First-principles data

RbAsF6 [R-3] by HSE06 → total magnetic moment per formula unit 0.00 μB